SrNp2F11 (space group Ibam), 237Np Mössbauer spectrum by r2SCAN → Np isomer shift relative to NpAl₂ -23 mm/s
BiTeSe (space group C2/m) by r2SCAN + SOC (remark: The undoped crystal's own electrons and holes change the coefficient by 10 μV/K or more up to 10¹⁹ per cm³ at 300 K, up to 10²⁰ at 600 K and up to 10²⁰ at 900 K, and the second set's often at heavier doping and lower temperature too. Those values, of which some even have their sign reversed, hang on the gap, and on giving electrons and holes the same relaxation time. r2SCAN usually makes a gap too narrow. HSE06 gives these bands a gap of 0.04 eV) → intrinsic Seebeck coefficient along the least conductive principal axis at 300 K 165 μV K⁻¹, intrinsic Seebeck coefficient along the least conductive principal axis at 600 K 174 μV K⁻¹, intrinsic Seebeck coefficient along the least conductive principal axis at 900 K 159 μV K⁻¹